Simulation summary

crystal; space group; method; result
GaBa11Sb9; #45; r2SCAN+rVV10; "mean atoms-in-molecules (AIM) basin volume for Ba 30.6 Å^3; mean atoms-in-molecules (AIM) basin volume for Ga 23.3 Å^3; mean atoms-in-molecules (AIM) basin volume for Sb 50.8 Å^3"
AuSO4; #2; r2SCAN+rVV10; "mean atoms-in-molecules (AIM) basin volume for Au 22.4 Å^3; mean atoms-in-molecules (AIM) basin volume for S 3.7 Å^3; mean atoms-in-molecules (AIM) basin volume for O 14.7 Å^3"
C36H30Cl4O2P2Ti; #2; r2SCAN+rVV10; "mean atoms-in-molecules (AIM) basin volume for Ti 7.7 Å^3; mean atoms-in-molecules (AIM) basin volume for H 6.8 Å^3; mean atoms-in-molecules (AIM) basin volume for C 12.0 Å^3; mean atoms-in-molecules (AIM) basin volume for P 5.0 Å^3; mean atoms-in-molecules (AIM) basin volume for O 15.2 Å^3; mean atoms-in-molecules (AIM) basin volume for Cl 32.1 Å^3"
AlTi2B2; #65; DFT-r2SCAN; "mean atoms-in-molecules (AIM) basin volume for Ti 9.7 Å^3; mean atoms-in-molecules (AIM) basin volume for Al 14.1 Å^3; mean atoms-in-molecules (AIM) basin volume for B 11.5 Å^3"
ordered Sr0.25Ca0.75; #123; DFT-r2SCAN; "mean atoms-in-molecules (AIM) basin volume for Sr 34.7 Å^3; mean atoms-in-molecules (AIM) basin volume for Ca 50.2 Å^3"
WNaRbS4; #11; r2SCAN+rVV10; "mean atoms-in-molecules (AIM) basin volume for Rb 28.1 Å^3; mean atoms-in-molecules (AIM) basin volume for Na 9.8 Å^3; mean atoms-in-molecules (AIM) basin volume for W 14.9 Å^3; mean atoms-in-molecules (AIM) basin volume for S 34.9 Å^3"
SnYLa2; #123; DFT-r2SCAN; "mean atoms-in-molecules (AIM) basin volume for La 29.1 Å^3; mean atoms-in-molecules (AIM) basin volume for Y 22.2 Å^3; mean atoms-in-molecules (AIM) basin volume for Sn 42.4 Å^3"
quadruple perovskite Mn4Cu3TmO12; #204; r2SCAN+U; "mean atoms-in-molecules (AIM) basin volume for Tm 11.4 Å^3; mean atoms-in-molecules (AIM) basin volume for Cu 9.4 Å^3; mean atoms-in-molecules (AIM) basin volume for Mn 6.7 Å^3; mean atoms-in-molecules (AIM) basin volume for O 10.3 Å^3"